DFT results

crystal & symmetry & theory & result \\
\hline
orthorhombic Rb2NaCdCl5 & Cmc21, no. 36 & r2SCAN+SOC & VB spin splitting 8 meV; k-linear spin-splitting coefficient of the valence band 0.13 eV Å; energy separation of the spin-split conduction bands 0.00 meV \\
Sr(NH3)2I2 & C2/m & r2SCAN+SOC & VB spin splitting 0.00 meV; k-linear spin-splitting coefficient of the valence band 0.00 eV Å; energy separation of the spin-split conduction bands 0.00 meV; conduction-band spin-splitting coefficient α 0.00 eV Å \\
triclinic C12H16NiO2S8 & P-1, no. 2 & r2SCAN+SOC & VB spin splitting 0.00 meV; k-linear spin-splitting coefficient of the valence band 0.00 eV Å; energy separation of the spin-split conduction bands 0.00 meV; conduction-band spin-splitting coefficient α 0.00 eV Å \\
LiCuSe & Pnma & r2SCAN+SOC & VB spin splitting 0.00 meV; k-linear spin-splitting coefficient of the valence band 0.00 eV Å; energy separation of the spin-split conduction bands 0.00 meV; conduction-band spin-splitting coefficient α 0.00 eV Å \\
orthorhombic CuScSnTe2Se & Cmcm, no. 63 & r2SCAN+SOC & VB spin splitting 0.00 meV; k-linear spin-splitting coefficient of the valence band 0.00 eV Å; energy separation of the spin-split conduction bands 0.00 meV; conduction-band spin-splitting coefficient α 0.00 eV Å \\
triclinic C7H11N3O2S & P-1, no. 2 & r2SCAN+SOC & VB spin splitting 0.00 meV; k-linear spin-splitting coefficient of the valence band 0.00 eV Å; energy separation of the spin-split conduction bands 0.00 meV; conduction-band spin-splitting coefficient α 0.00 eV Å \\
triclinic ZnP4O11 (zinc ultraphosphate) & P-1, no. 2 & r2SCAN+SOC & VB spin splitting 0.00 meV; k-linear spin-splitting coefficient of the valence band 0.00 eV Å; energy separation of the spin-split conduction bands 0.00 meV; conduction-band spin-splitting coefficient α 0.00 eV Å \\
monoclinic Ca4GeBr4 & C2/m, no. 12 & r2SCAN+SOC & VB spin splitting 0.00 meV; k-linear spin-splitting coefficient of the valence band 0.00 eV Å; energy separation of the spin-split conduction bands 0.00 meV; conduction-band spin-splitting coefficient α 0.00 eV Å \\
KGaSi3O8 feldspar & P-1, no. 2 & r2SCAN+SOC & VB spin splitting 0.00 meV; k-linear spin-splitting coefficient of the valence band 0.00 eV Å; energy separation of the spin-split conduction bands 0.00 meV; conduction-band spin-splitting coefficient α 0.00 eV Å \\
Ca8N4S & F-43m & r2SCAN+SOC & VB spin splitting 0.00 meV; energy separation of the spin-split conduction bands 0.00 meV \\
CaAcAsTe & R3m & r2SCAN+SOC & VB spin splitting 18 meV; k-linear spin-splitting coefficient of the valence band 0.05 eV Å; energy separation of the spin-split conduction bands 7 meV; conduction-band spin-splitting coefficient α 0.30 eV Å \\
C10H12Cl2O4 & P21/c & r2SCAN+SOC & VB spin splitting 0.00 meV; k-linear spin-splitting coefficient of the valence band 0.00 eV Å; energy separation of the spin-split conduction bands 0.00 meV; conduction-band spin-splitting coefficient α 0.00 eV Å \\